Computed values

formula, symmetry, method, result
monoclinic CoPTe, P2₁/c, r2SCAN meta-GGA, unit cell volume (12 atoms) 204.9 Å³
half-Heusler SnAuSc, F-43m, DFT (PBEsol), unit cell volume 264.6 Å³; number of formula units Z 4
trigonal Ge₂As₂Te₅, P-3m1, r2SCAN+D4, unit cell volume 246.8 Å³; number of atoms in the cell 9
rhombohedral VTl₃SeS₃, R3m, vdW-DF2, unit cell volume (hexagonal axes) 753.1 Å³; number of formula units Z 3
tetragonal ruthenium sesquisilicide, -, MACE-MPA-0 (machine-learned potential), unit cell volume (20 atoms) 277.7 Å³
tetragonal BiBaBr, I4/mmm, r2SCAN+rVV10, unit cell volume (Z = 4) 418.9 Å³
orthorhombic Ru₃CoHf₂Si₄, C222, MACE-MPA-0 (machine-learned potential), unit cell volume (Z = 2) 303.6 Å³
orthorhombic ScSI, Pmmn, r2SCAN+D3, unit cell volume 177.1 Å³; number of atoms in the cell 6